DFT results

DFT-r2SCAN run on As1 Ga1 Hf2 Te2 [P4̄m2] finished: phonon-limited resistivity at 300 K along the most conductive direction (r2SCAN) = 51.46 micro-ohm cm, resistivity ratio of the least conductive to the most conductive direction at the r2SCAN level = 2.39, ρ_ph(77 K) from Ziman's formula with r2SCAN = 10.74 micro-ohm cm, temperature coefficient of the phonon-limited resistivity at 300 K in r2SCAN = 0.356 % per K, Drude relaxation time at 300 K (r2SCAN) = 34.0 fs, plasma energy ħω_p (r2SCAN) = 1.50 eV
DFT-r2SCAN run on Heusler MgNi₂Sb finished: phonon-limited resistivity at 300 K along the most conductive direction (r2SCAN) = 19.53 micro-ohm cm